Calculated properties

Calculations on Pt2AuAl in No. 123 with r2SCAN+rVV10 yield a DOS near EF (about ±0.2 eV) of 0.135 states/eV per atom.
Calculations on Cs2SrVCl6 in No. 225 with r2SCAN+U+rVV10 yield a distance to the convex hull of 22 meV/atom and a ρ_calc of 3.44 g/cm³.
Calculations on RbHgAsCl6 in No. 149 with r2SCAN+rVV10 yield a mean Bader charge on rubidium atoms of 0.88 e, a mean Bader charge on mercury atoms of 0.98 e, a mean Bader charge on arsenic atoms of 1.37 e and a mean Bader charge on chlorine atoms of -0.54 e.
With r2SCAN + spin-orbit coupling, we obtain for hole-type charge carriers in La2SiO4(CN2) in No. 2 a thermoelectric power (TEP) at 600 K with doping of 1e+18 per cubic centimetre of 704 uV/K, a thermoelectric power (TEP) at 600 K with doping of 1e+19 per cubic centimetre of 505 uV/K, a thermoelectric power (TEP) at 600 K with doping of 1e+20 per cubic centimetre of 307 uV/K and a thermoelectric power (TEP) at 600 K with doping of 1e+21 per cubic centimetre of 119 uV/K.
Calculations on hole-type charge carriers in wurtzite magnesium telluride with HSE06 + spin-orbit coupling yield a thermoelectric power (TEP) at 600 K with doping of 1e+18 per cubic centimetre of 637 uV/K, a thermoelectric power (TEP) at 600 K with doping of 1e+19 per cubic centimetre of 439 uV/K, a thermoelectric power (TEP) at 600 K with doping of 1e+20 per cubic centimetre of 246 uV/K and a thermoelectric power (TEP) at 600 K with doping of 1e+21 per cubic centimetre of 88 uV/K.
With DFT-PBEsol, we obtain for ordered In0.5Ga0.25Al0.25P0.75Sb0.25 in No. 8 (+2% equibiaxial strain in (001)) a lowest optical phonon frequency at Γ (imaginary shown as negative) of 57.78 cm⁻¹.
With DFT-PBEsol, we obtain for ordered ScTe0.5Se0.5 (10-10) in No. 166 (11.4 Å slab) a work function φ of 3.77 eV.
With DFT-HSE06, we obtain for VSnS3Se in No. 46 (ε_biax = +2% in the (001) plane, all other strains zero) (remark: doubtful: the cells may be in different spin or electronic states, so their differences needn't come from the stated change) a DOS near EF (about ±0.4 eV) of 0.224 states/eV per atom, a spin polarization P close to the Fermi level of 43.38 % and a largest single-site spin moment (m_max) of 1.291 μB.
Calculations on KTiIO6 in No. 149 with DFT-r2SCAN yield a distance to the convex hull of 12 meV/atom, a crystal binding energy relative to isolated atoms of 4.30 eV atom⁻¹, a ρ_calc of 3.75 g/cm³ and a formation energy with SOC of -1.643 eV atom⁻¹.
Calculations on TiAu4 in No. 87 with DFT-r2SCAN (remark: without LO-TO splitting) yield a highest phonon wavenumber at q = 0 (without LO–TO splitting) of 202 cm⁻¹.
With DFT-r2SCAN, we obtain for ZrMnRuRh in No. 216 an E_form of -0.56 eV atom⁻¹.
With r2SCAN+U, we obtain for AgFe2F8 in No. 12 a mean Bader charge on silver atoms of 1.35 e, a mean Bader charge on iron atoms of 2.15 e and a mean Bader charge on fluorine atoms of -0.71 e.